Simulation summary

Formula, Symmetry, Method, Result
CdPdO2, Pmna, DFT (PBEsol), cell volume 111.7 Å³; number of formula units Z 2
YCuGeS3, Cmcm, HSE06 hybrid DFT, unit cell volume (24 atoms) 478.3 Å³
Cd5SnS4Se2, P-3m1, DFT (PBEsol), unit cell volume (12 atoms) 253.7 Å³
Sc4C2Se, Cmcm, r2SCAN meta-GGA, volume of the conventional unit cell 451.4 Å³; number of atoms in the cell 28
Cs6Li5AlAs2Te2S2, Pccm, r2SCAN+rVV10, conventional cell volume (36 atoms) 1065 Å³
La6CuAgAl6Si4, P-62m, PET-MAD-S 1.6 (machine-learned potential), cell volume V 406.0 Å³; number of formula units Z 1
Na2ZnSnTe4, I-4, r2SCAN meta-GGA, conventional cell volume 574.3 Å³; number of atoms in the cell 16
SrCaMn4Ge4, Cmmm, PET-OMat-S (machine-learned potential), volume of the unit cell 364.8 Å³; number of formula units Z 2; volume per atom 18.24 Å³
ScZr2V, Pmm2, DFT (PBE), cell volume V (4 atoms) 84.70 Å³
V4GaSi, P4/mmm, DFT-LDA, unit-cell volume (Z = 1) 76.41 Å³
Zn2SeTe, R3m, Stillinger-Weber (force field), "unit cell volume (hexagonal axes, 12 atoms) 307.7 Å³"
NbSe2Br2, P-1, PBE+D3(BJ), unit cell volume 253.4 Å³; number of formula units Z 2; volume per atom 25.34 Å³